DFT results

## monoclinic NaY(PO4)F in C2/m
r2SCAN meta-GGA results
RMS atomic displacement (F, a axis, 298 K): 0.079 Å
rms displacement of F along the b axis at 298 K: 0.133 Å
u_rms of F along c at 298 K: 0.089 Å

## Fe(H2PO4)2·2H2O in P21/c
r2SCAN+U+rVV10 results
RMS atomic displacement (P, a axis, 298 K): 0.100 Å
rms displacement of P along the b axis at 298 K: 0.092 Å
u_rms of P along c at 298 K: 0.083 Å
RMS atomic displacement (O, a axis, 298 K): 0.125 Å
rms displacement of O along the b axis at 298 K: 0.125 Å
u_rms of O along c at 298 K: 0.116 Å

## triclinic Ni2Co3O8 in P-1
r2SCAN+U results
RMS atomic displacement (Ni, a axis, 298 K): 0.070 Å
rms displacement of Ni along the b axis at 298 K: 0.060 Å
u_rms of Ni along c at 298 K: 0.061 Å
RMS atomic displacement (Co, a axis, 298 K): 0.052 Å
rms displacement of Co along the b axis at 298 K: 0.057 Å
u_rms of Co along c at 298 K: 0.057 Å

## rhombohedral MgPtO3 in R3c
r2SCAN meta-GGA results
u_rms of Mg along c at 298 K: 0.070 Å
square root of the mean-square displacement (MSD) of Mg along an axis normal to c at 298 K: 0.066 Å
u_rms of Pt along c at 298 K: 0.047 Å
square root of the mean-square displacement (MSD) of Pt along an axis normal to c at 298 K: 0.047 Å
u_rms of O along c at 298 K: 0.069 Å
square root of the mean-square displacement (MSD) of O along an axis normal to c at 298 K: 0.064 Å

## monoclinic AuCrTe4 in P2/m
r2SCAN+rVV10 results
RMS atomic displacement (Au, a axis, 298 K): 0.128 Å
rms displacement of Au along the b axis at 298 K: 0.089 Å
u_rms of Au along c at 298 K: 0.099 Å
RMS atomic displacement (Cr, a axis, 298 K): 0.095 Å
rms displacement of Cr along the b axis at 298 K: 0.089 Å
u_rms of Cr along c at 298 K: 0.099 Å

## Ca3B2N4 in Pnnm
r2SCAN meta-GGA results
RMS atomic displacement (Ca, a axis, 298 K): 0.092 Å
rms displacement of Ca along the b axis at 298 K: 0.095 Å
u_rms of Ca along c at 298 K: 0.091 Å
RMS atomic displacement (B, a axis, 298 K): 0.084 Å
rms displacement of B along the b axis at 298 K: 0.086 Å
u_rms of B along c at 298 K: 0.085 Å

## monoclinic SrCaMnGaO5 in C2
r2SCAN+U results
RMS atomic displacement (Mn, a axis, 298 K): 0.089 Å
rms displacement of Mn along the b axis at 298 K: 0.054 Å
u_rms of Mn along c at 298 K: 0.054 Å
RMS atomic displacement (Ga, a axis, 298 K): 0.064 Å
rms displacement of Ga along the b axis at 298 K: 0.073 Å
u_rms of Ga along c at 298 K: 0.073 Å

## rhombohedral FeSO3 in R-3
r2SCAN+U results
u_rms of Fe along c at 298 K: 0.094 Å
square root of the mean-square displacement (MSD) of Fe along an axis normal to c at 298 K: 0.092 Å
u_rms of S along c at 298 K: 0.088 Å
square root of the mean-square displacement (MSD) of S along an axis normal to c at 298 K: 0.082 Å
u_rms of O along c at 298 K: 0.105 Å
square root of the mean-square displacement (MSD) of O along an axis normal to c at 298 K: 0.102 Å

## K3GdAs2S8 in C2/c
r2SCAN+rVV10 results
RMS atomic displacement (K, a axis, 298 K): 0.176 Å
rms displacement of K along the b axis at 298 K: 0.304 Å
u_rms of K along c at 298 K: 0.151 Å
RMS atomic displacement (Gd, a axis, 298 K): 0.119 Å
rms displacement of Gd along the b axis at 298 K: 0.124 Å
u_rms of Gd along c at 298 K: 0.120 Å

## monoclinic Sr3BiAlO6 in P21/c
r2SCAN meta-GGA results
RMS atomic displacement (Sr, a axis, 298 K): 0.079 Å
rms displacement of Sr along the b axis at 298 K: 0.075 Å
u_rms of Sr along c at 298 K: 0.079 Å
RMS atomic displacement (Bi, a axis, 298 K): 0.080 Å
rms displacement of Bi along the b axis at 298 K: 0.082 Å
u_rms of Bi along c at 298 K: 0.081 Å

## rhombohedral Ni2FeNbO6 in R3
r2SCAN+U results
u_rms of O along c at 298 K: 0.076 Å
square root of the mean-square displacement (MSD) of O along an axis normal to c at 298 K: 0.071 Å

## Y2Mo3O12 in Pba2
r2SCAN meta-GGA results
RMS atomic displacement (O, a axis, 298 K): 0.127 Å
rms displacement of O along the b axis at 298 K: 0.129 Å
u_rms of O along c at 298 K: 0.128 Å

## post-titanite CaGe2O5
r2SCAN meta-GGA results
RMS atomic displacement (O, a axis, 298 K): 0.077 Å
rms displacement of O along the b axis at 298 K: 0.069 Å
u_rms of O along c at 298 K: 0.064 Å

## monoclinic Ga7BN8 in Cm
r2SCAN meta-GGA results
RMS atomic displacement (N, a axis, 298 K): 0.060 Å
rms displacement of N along the b axis at 298 K: 0.061 Å
u_rms of N along c at 298 K: 0.060 Å

## monoclinic Sr2Cu(AsO4)2 in C2/m
r2SCAN meta-GGA results
RMS atomic displacement (Sr, a axis, 298 K): 0.091 Å
rms displacement of Sr along the b axis at 298 K: 0.113 Å
u_rms of Sr along c at 298 K: 0.102 Å
RMS atomic displacement (Cu, a axis, 298 K): 0.083 Å
rms displacement of Cu along the b axis at 298 K: 0.077 Å
u_rms of Cu along c at 298 K: 0.104 Å

## orthorhombic YAg2F5 in Pnma
r2SCAN meta-GGA results
RMS atomic displacement (F, a axis, 298 K): 0.145 Å
rms displacement of F along the b axis at 298 K: 0.138 Å
u_rms of F along c at 298 K: 0.136 Å

## monoclinic ThTe2I2 in C2/m
r2SCAN+rVV10 results
RMS atomic displacement (Th, a axis, 298 K): 0.115 Å
rms displacement of Th along the b axis at 298 K: 0.105 Å
u_rms of Th along c at 298 K: 0.129 Å
RMS atomic displacement (Te, a axis, 298 K): 0.149 Å
rms displacement of Te along the b axis at 298 K: 0.142 Å
u_rms of Te along c at 298 K: 0.160 Å

## monoclinic RbLa2NbO6 in C2/m
r2SCAN meta-GGA results
RMS atomic displacement (Rb, a axis, 298 K): 0.092 Å
rms displacement of Rb along the b axis at 298 K: 0.098 Å
u_rms of Rb along c at 298 K: 0.116 Å
RMS atomic displacement (La, a axis, 298 K): 0.073 Å
rms displacement of La along the b axis at 298 K: 0.070 Å
u_rms of La along c at 298 K: 0.074 Å

## tetragonal CuGaGeTe4 in I-4
r2SCAN+rVV10 results
u_rms of Cu along c at 298 K: 0.129 Å
square root of the mean-square displacement (MSD) of Cu along an axis normal to c at 298 K: 0.125 Å
u_rms of Ga along c at 298 K: 0.110 Å
square root of the mean-square displacement (MSD) of Ga along an axis normal to c at 298 K: 0.119 Å
u_rms of Ge along c at 298 K: 0.105 Å
square root of the mean-square displacement (MSD) of Ge along an axis normal to c at 298 K: 0.106 Å

## monoclinic Rb2NaAl3F12 in P21/m
r2SCAN meta-GGA results
RMS atomic displacement (Al, a axis, 298 K): 0.089 Å
rms displacement of Al along the b axis at 298 K: 0.075 Å
u_rms of Al along c at 298 K: 0.080 Å
RMS atomic displacement (F, a axis, 298 K): 0.123 Å
rms displacement of F along the b axis at 298 K: 0.117 Å
u_rms of F along c at 298 K: 0.117 Å

## Mg4Se3S in Pmn21
r2SCAN+rVV10 results
RMS atomic displacement (S, a axis, 298 K): 0.109 Å
rms displacement of S along the b axis at 298 K: 0.111 Å
u_rms of S along c at 298 K: 0.114 Å

## orthorhombic Cs2CuCl4 in Pnma
r2SCAN+rVV10 results
RMS atomic displacement (Cl, a axis, 298 K): 0.181 Å
rms displacement of Cl along the b axis at 298 K: 0.205 Å
u_rms of Cl along c at 298 K: 0.201 Å

## hexagonal KHg2O2I in P6222
r2SCAN+rVV10 results
u_rms of K along c at 298 K: 0.157 Å
square root of the mean-square displacement (MSD) of K along an axis normal to c at 298 K: 0.190 Å
u_rms of Hg along c at 298 K: 0.189 Å
square root of the mean-square displacement (MSD) of Hg along an axis normal to c at 298 K: 0.129 Å
u_rms of O along c at 298 K: 0.217 Å
square root of the mean-square displacement (MSD) of O along an axis normal to c at 298 K: 0.131 Å

## orthorhombic LiCuVO4 in Imma
r2SCAN meta-GGA results
RMS atomic displacement (V, a axis, 298 K): 0.060 Å
rms displacement of V along the b axis at 298 K: 0.071 Å
u_rms of V along c at 298 K: 0.077 Å
RMS atomic displacement (O, a axis, 298 K): 0.081 Å
rms displacement of O along the b axis at 298 K: 0.081 Å
u_rms of O along c at 298 K: 0.097 Å